First-principles data

Calculations on the (12-1) surface plane of y-Y2Si2O7 (terminated by 2 O over 2 O and O) with r²SCAN yield an occupied surface-state level above the bulk VBM of 0.85 eV and a mean in-plane tensile surface stress of 2.1 N/m. Calculations on the (010) surface plane of δ1-ZnLiPO4 (terminated by O over LiZnPO2) with r²SCAN yield an occupied surface-state level above the bulk VBM of 0.48 eV, an unoccupied surface-state depth (Ec − Ess) of 0.20 eV and a mean in-plane tensile surface stress of 0.3 N/m. Calculations on the (101) surface plane of Ge-III (terminated by Ge over 2 Ge) with r²SCAN yield an occupied surface-state level above the bulk VBM of 0.21 eV, an unoccupied surface-state depth (Ec − Ess) of 0.19 eV and a mean in-plane tensile surface stress of 0.8 N/m. With r²SCAN, we obtain for the (110) surface plane of B1 MgO (terminated by MgO over MgO) an occupied surface-state level above the bulk VBM of 0.96 eV, an unoccupied surface-state depth (Ec − Ess) of 1.96 eV and a mean in-plane tensile surface stress of 1.0 N/m. With r²SCAN, we obtain for the (01-12) surface plane of IrZnF6 in R-3, #148 (terminated by F over 2 F) an occupied surface-state level above the bulk VBM of 0.10 eV and a mean in-plane tensile surface stress of 0.5 N/m. With r²SCAN+rVV10, we obtain for the (001) surface plane of C20H12Cd3N14S6 in P-1, #2 (terminated by S (out of NS) over 2 H (out of H2N), C, 2 C, N (out of H2N), CN, H, N (out of NS) and Cd) an occupied surface-state level above the bulk VBM of 0.44 eV and a mean in-plane tensile surface stress of 0.3 N/m. Calculations on the (011) surface plane of YLiSiO4 in P21/c, #14 (terminated by Li over O) with r²SCAN yield an occupied surface-state level above the bulk VBM of 0.82 eV, an unoccupied surface-state depth (Ec − Ess) of 1.33 eV and a mean in-plane tensile surface stress of -0.7 N/m. Calculations on the (102) surface of SrMgSbF in P4/nmm (ending in MgF over Sb) with r²SCAN yield an occupied surface-state level above the bulk VBM of 0.43 eV and a mean in-plane tensile surface stress of 0.8 N/m. With r²SCAN+rVV10, we obtain for the (011) surface plane of ZnDyCsSe3 in Cmcm, #63 (terminated by Zn over Se, Se, Se and Cs) (remark: 4f levels left out) an occupied surface-state level above the bulk VBM of 0.12 eV and a mean in-plane tensile surface stress of 0.3 N/m. Calculations on the (010) surface plane of VAlO3 in P-1, #2 (terminated by O over Al) with r²SCAN+U yield an occupied surface-state level above the bulk VBM of 0.19 eV and a mean in-plane tensile surface stress of -0.2 N/m. Calculations on the (01-15) surface of delafossite CuRhO2 in R-3m (ending in half a plane of Cu over RhO2) with r²SCAN yield an occupied surface-state level above the bulk VBM of 0.18 eV, an unoccupied surface-state depth (Ec − Ess) of 0.19 eV and a mean in-plane tensile surface stress of 0.9 N/m. Calculations on the (0001) surface plane of hexagonal perovskite Ru2ZnBa3O9 (terminated by half a layer of Zn over 3 O) with r²SCAN yield an occupied surface-state level above the bulk VBM of 0.50 eV and a mean in-plane tensile surface stress of -0.7 N/m. Calculations on the (110) surface plane of β-Lu2Si2O7 (terminated by 2 O over Lu) with r²SCAN yield an occupied surface-state level above the bulk VBM of 0.52 eV, an unoccupied surface-state depth (Ec − Ess) of 0.11 eV and a mean in-plane tensile surface stress of 1.9 N/m. Calculations on the (110) surface of Na2ZnB6O11 in C2/c (ending in O over Na, O, B, BO and NaBO2) with r²SCAN yield an occupied surface-state level above the bulk VBM of 0.61 eV, an unoccupied surface-state depth (Ec − Ess) of 0.14 eV and a mean in-plane tensile surface stress of -0.4 N/m. Calculations on the (100) surface plane of cotunnite-type CaF2 (terminated by F over F and 2 Ca) with r²SCAN yield an occupied surface-state level above the bulk VBM of 0.37 eV, an unoccupied surface-state depth (Ec − Ess) of 1.19 eV and a mean in-plane tensile surface stress of 1.8 N/m. With r²SCAN, we obtain for the (001) surface plane of Mo2MgO7 in P21/c, #14 (terminated by O over O and MgO2) an occupied surface-state level above the bulk VBM of 0.17 eV and a mean in-plane tensile surface stress of 0.9 N/m.